DFT results

According to r2SCAN meta-GGA, LaY2Cu3O6 (C2/m) has a volume of the conventional unit cell of 389.2 Å³, a number of atoms in the cell of 24 and a volume per atom of 16.22 Å³.